Simulation summary

We ran r2SCAN+rVV10 on indium selenide (InSe3) in P1, No. 1 (300 K) and found that its median mean free path Λ of thermal energy carriers is 22 nm, its median group velocity of heat-carrying phonons is 1.4 km s⁻¹ and its median lifetime of heat-carrying phonons is 13 ps. When V2S5 (vanadium pentasulfide) in P21/m, No. 11 (+1% biaxial strain parallel to (001), zero out-of-plane strain) is calculated with r2SCAN+D3(BJ), the lowest zone-center optical phonon frequency (negative if imaginary) is 59.07 cm-1. We ran DFT-r2SCAN on ZnHg2SeTe2 in P3m1, No. 156 (at p = 6 GPa) and found that its cell volume per atom is 28 A^3/atom. When ScB12(111)/Be(0001) is calculated with r2SCAN+rVV10, the work of separation (WoS) is 3.85 J/m^2, the minimum distance across the interface d_min is 1.85 Å and the work function difference (ScB12 minus Be) is 0.13 eV. When mercury cadmium sulfide (HgCd2S3) in Cc, No. 9 (300 K) is calculated with r2SCAN+rVV10, the cutoff frequency for 50% of the phonon heat transport in 100 nm grains is 48 cm-1 and the cutoff frequency for 90% of the phonon heat transport in 100 nm grains is 111 cm-1. We ran DFT-r2SCAN on Sc6Ru5Ir intermetallic in Immm, No. 71 and found that its shear elastic modulus is 64.0 GPa, its Young's modulus (Y) is 169 GPa, its Poisson's ratio is 0.32, its density is 8.21 g/cm3, its bulk modulus of elasticity is 157 GPa and its universal elastic anisotropy index is 0.41. When La4AuTe3 in Cmmm is calculated with DFT-r2SCAN (remark: the magnetic order is undecided), the magnetic moment is 0.1 μ_B/atom. When BaCdSe2O6 in R-3 is calculated with SevenNet-0+D3(BJ) (machine-learned potential) (remark: without LO-TO splitting), the top zone-centre optical mode is 770 cm-1. When ThB3H12 in Fm-3c, No. 226 is calculated with DFT-r2SCAN, the asymmetry parameter of the electric field gradient at H is 0.23, the absolute value of the nuclear quadrupole coupling constant of hydrogen is 0.115 MHz and the highest H NQR frequency is 0.093 MHz. When Ca3MgSn2 intermetallic in Ibam, No. 72 (600 K) is calculated with DFT-r2SCAN, the lattice thermal conductivity is 1.1 W/m·K, the lattice contribution to thermal conductivity in the isotopically pure limit is 1.1 W/m·K, the lattice thermal conductivity at a grain size of 100 nm is 0.88 W/m·K, the lattice thermal diffusivity αL is 0.80 mm²/s, the heat capacity at constant volume (Cv) is 1.34 MJ/(m³ K) and the heat-capacity-weighted anharmonic phonon linewidth as a percentage of frequency is 4.8. We ran r2SCAN+rVV10 on rubidium lead bromide (Rb2Pb3Br8) in C2/m, No. 12 and found that its ΔE_hull is 57 meV/atom, its E_coh per atom is 3.07 eV atom⁻¹, its density is 4.51 g/cm3 and its SOC-corrected formation energy is -1.252 eV atom⁻¹. When rhodium telluride (RhTe5) in Cmmm, No. 65 is calculated with r2SCAN+rVV10, the Fermi-level DOS including spin-orbit effects is 0.38 per eV per atom. When barium niobium oxide (Ba3Nb2O8) in R-3, No. 148 is calculated with DFT-r2SCAN, the high-frequency dielectric constant ε∞ (r2SCAN) is 3.55. When strontium platinum nitride (Sr8PtN4) in R-3m, No. 166 is calculated with r2SCAN+rVV10, the fraction of incident sunlight absorbed by an opaque specimen is 72 %, the T_lum (film thickness 10 nm) is 57 %, the width of the hyperbolic frequency range is 0.00 eV and the mean imaginary part of the interband dielectric function from 800 to 2500 nm is 6.1. When Vac(K) in Na2KP3O9 in P-1, No. 2 is calculated with r2SCAN with HSE06 band edges (remark: further charges may be stable), the N_unpaired (q = 0) is 1 and the N_unpaired (q = -1) is 0.00. When Ni2InSn intermetallic in P63/mmc, No. 194 is calculated with DFT-r2SCAN, the calculated bandgap energy is 0.0 eV. When manganese palladium silicide (MnPdSi) in Pnma, No. 62 is calculated with DFT-r2SCAN, the largest atomic magnetic moment is 3.54 μ_B, the saturation magnetization is 0.90 T, the absolute DOS spin polarization at EF is 14 % and the energy change from FM to the most stable non-FM ordering is 30 meV per magnetic atom. When Sc4PdCu2Ag intermetallic in R-3m, No. 166 is calculated with DFT-r2SCAN, the interband contribution to ε2 at 3 eV is 7.5 and the interband contribution to ε2 at 5 eV is 8.6. When Sn4As3P in P4/mmm, No. 123 is calculated with DFT-r2SCAN (remark: metallic, and in good metals electrons carry most of the heat), the B/G is 1.67, the longitudinal elastic wave velocity (vl) is 4.50 km s⁻¹, the transverse elastic wave velocity vt is 2.59 km s⁻¹, the Debye sound velocity vD is 2.88 km s⁻¹, the Debye temperature (ΘD) is 301 K and the κL,min is 0.66 W/m·K. We ran r2SCAN+U on LiCaUF8 in I-4 and found that its mass-specific isochoric heat capacity at 298 K is 0.534 J/g·K. When titanium molybdenum carbide (Ti3MoC4) in I4/mmm, No. 139 is calculated with DFT-r2SCAN, the bulk modulus is 290 GPa. When K2SnO3 (potassium stannate) in Pnma, No. 62 is calculated with DFT-r2SCAN, the ΔE_hull is 0.0 meV/atom, the E_coh per atom is 4.03 eV atom⁻¹, the density is 3.88 g/cm3 and the SOC-corrected formation energy is -1.778 eV atom⁻¹. When K2SnO3 (Pnma) is measured, the density is 3.83 g/cm³ (X-ray density, X-ray diffraction). We ran DFT-PBEsol on NbSrNO2 in I4cm, No. 108 (-1% [110] uniaxial strain) and found that its lowest zone-center optical phonon frequency (negative if imaginary) is 93.08 cm-1. We ran r2SCAN+U on strontium chromium tantalum oxide (Sr2CrTaO6) in I4/m, No. 87 and found that its cell volume per atom is 12 A^3/atom. When ZrNb2Mo intermetallic in P4/mmm, No. 123 is calculated with PET-OMat-S (machine-learned potential), the formation energy from the elements is 0.0 eV atom⁻¹. When F(O) in lead titanium oxide (PbTi2O6) in C2/m, No. 12 (4i Wyckoff site with reduced coordinates (0.35, 0, 0.89)) is calculated with r2SCAN with HSE06 band edges, the (+/0) thermodynamic transition level below the conduction band edge is 0.01 eV. When AgCu3PO2 in P1, No. 1 is calculated with r2SCAN+rVV10 (remark: the magnetic order is undecided), the largest atomic magnetic moment is 0.72 μ_B, the saturation magnetization is 0.00 T, the absolute DOS spin polarization at EF is 0.00 % and the energy change from FM to the most stable non-FM ordering is -1 meV per magnetic atom. We ran DFT-r2SCAN on C15b Ni5Zr (remark: without LO-TO splitting) and found that its top zone-centre optical mode is 398 cm-1. We ran DFT-HSE06 on Sn2Ca4SeS7 in Pm, No. 6 and found that its density is 3.581 g/cm3, its mean nearest-neighbour (NN) spacing is 2.630 Å, its a is 7.137 Å, its lattice parameter b is 3.962 Å, its c is 11.50 Å and its conventional unit cell angle β is 90.04 °. We ran DFT-PBEsol on Ag2H2F5(0 1 0) surface in Immm, No. 71 (slab thickness = 4.8 Å) and found that its average DOS within approximately ±0.2 eV of the Fermi level is 0.609 states/eV per atom. We ran DFT-r2SCAN on BiCuPtS3 in P212121 and found that its calculated bandgap energy is 0.7 eV. When Ti6In2O in Fm-3m is calculated with DFT-PBEsol, the polycrystalline longitudinal elastic wave velocity vl is 5.849 km s⁻¹, the polycrystalline transverse sound velocity is 3.019 km s⁻¹ and the θD from elastic constants is 402.4 K.